DFT results

strontium platinum indium oxide (Sr2PtInO6) (space group P2_1/c, no. 14) by r2SCAN => μ_0M_s 0.087 T, spin polarization of the density of states at the Fermi level -84 %
LiMgAuSn (space group F-43m) by HSE06 + spin-orbit coupling => intrinsic Seebeck coefficient at room temperature 0 μV/K, intrinsic Seebeck coefficient at 600 K -1 μV/K, intrinsic Seebeck coefficient at 900 K -1 μV/K